## CsGeTaS5 (P-1, #2), conduction-band electrons
r2SCAN+SOC results
remark: The undoped crystal's own electrons and holes change the coefficient by 10 μV/K or more up to 10¹⁸ per cm³ at 900 K, and the second set's often at heavier doping and lower temperature too. Those values hang on the gap, and on giving electrons and holes the same relaxation time. r2SCAN usually makes a gap too narrow. HSE06 gives these bands a gap of 1.70 eV
maximum PF/τ at 300 K: 9.6 ×10¹⁰ W/(m K² s)
maximum PF/τ at 600 K: 19 ×10¹⁰ W/(m K² s)
maximum PF/τ at 900 K: 26 ×10¹⁰ W/(m K² s)

## BeCdSe2 (Pna21, #33)
r2SCAN+rVV10 results
ΔH_f: -0.81 eV/atom

## BeNaSb (P63/mmc, #194), T/K = 300
r2SCAN results
median mean free path (MFP) of heat-conducting phonons: 34 nm
median group speed of heat-conducting phonon modes: 2.6 km/s
median heat-carrier lifetime: 12 ps

## η2-AlCu(010) surface (C2/m, #12)
PBEsol results
surface formation energy: 1.43 J/m²

## In2SeS (P2/m, #10), periodic 1/1 multilayer
HSE06 results
strong-absorption edge at α = 10 × 10⁴ cm⁻¹: 2.451 eV
reflectance at 589 nm: 29.97 %
real part of the complex refractive index at 589 nm: 3.420
589 nm extinction coefficient: 0.012
real part of the complex refractive index at 193 nm: 1.779
193 nm extinction coefficient: 1.982

## Sb2TeSe2 (R-3m, #166), temperature: 300, bands: hse06, doping: 19
Boltzmann transport at a constant relaxation time (r2SCAN's bands fitted to HSE06's, with spin-orbit coupling) results
CRTA Seebeck coefficient α at 300 K for 10¹⁹ cm⁻³ electron doping: -168 uV/K
conductivity effective mass m*_c for 10¹⁹ cm⁻³ n-type doping at 300 K: 0.20 mₑ
Fermi surface complexity factor at an electron concentration of 10¹⁹ cm⁻³ and 300 K: 2.2
peak thermoelectric power factor (PF) for electrons at 300 K with a constant relaxation time of 10 fs: 9.2 μW/(cm K²)
doping-optimised n-type power factor along the most favourable axis at 300 K for a 10 fs scattering time: 11.6 μW/(cm K²)
n-type power factor anisotropy at 300 K (best-axis peak over worst-axis value at the same doping): 2.6

## InGaO3 (0001) [P63/mmc]/molybdenum diselenide (0001) [P63/mmc]
r2SCAN+rVV10 with HSE06 band edges results
valence band offset E_v(InGaO3) − E_v(MoSe2): -2.57 eV
conduction band offset E_c(InGaO3) − E_c(MoSe2): -0.673 eV

## davidlloydite (Zn3(AsO4)2·4H2O)
r2SCAN results
ΔH_f: -1.31 eV/atom

## GaMn (P213, #198), pressurized to 15 GPa
HSE06 results
remark: without LO-TO splitting
highest optical phonon frequency at Γ: 285 cm^-1

## NbCsO2F2 (Pc, #7)
an optimally tuned hybrid (PBE-based) results
tuned fraction of short-range exact exchange: 23.1 %
spread Ω of the Wannier function used in the optimal tuning: 1.16 Å²

## MnAcCsTe3 (P21/m, #11)
r2SCAN+rVV10 results
density of states effective mass for electrons: 1.4 mₑ
effective density of states at the conduction band edge at 300 K: 4.2e+19 cm⁻³
gap to the next-higher conduction band in the same spin channel: 0.17 eV
effective mass of a hole (m*_h): 0.93 mₑ
m_h* (DOS): 2.3 mₑ
VB effective density of states at 300 K: 8.8e+19 cm⁻³

## diantimony triselenide (C2/m, #12), antimony interstitial
r2SCAN+rVV10 with HSE06 band edges results
remark: further charges may be stable
unpaired-electron count n_unp at a net charge of +3: 0.00
unpaired-electron count n_unp at a net charge of +2: 1